Simulation summary

crystal & symmetry & functional & result & experimental value \\
\hline
β-BeO & - & r2SCAN, fully quasi-harmonic & fully quasi-harmonic mean linear thermal expansivity at T = 300 K computed with r2SCAN 4.7 ppm/K & BeO (P63mc): linear thermal expansion coefficient 7.6 10⁻⁶/K (ceramic, 298 to 773 K, 97% dense) \\
CoScB₂ & #62 & r2SCAN meta-GGA & fully quasi-harmonic mean linear thermal expansivity at T = 300 K computed with r2SCAN 7.3 ppm/K; degree of cancellation of the positive thermal expansivity contribution by negative-γ phonon modes at T = 300 K (r2SCAN meta-GGA) 0.0 % & - \\
PdZnCs₂F₆ & #225 & r2SCAN+rVV10, fully quasi-harmonic & fully quasi-harmonic mean linear thermal expansivity at T = 300 K computed with r2SCAN 18.1 ppm/K & - \\
B20 CoSi & - & r2SCAN meta-GGA & fully quasi-harmonic mean linear thermal expansivity at T = 300 K computed with r2SCAN 9.0 ppm/K; degree of cancellation of the positive thermal expansivity contribution by negative-γ phonon modes at T = 300 K (r2SCAN meta-GGA) 0.0 % & linear thermal expansion coefficient 11.1 10⁻⁶/K (293 to 1073 K) \\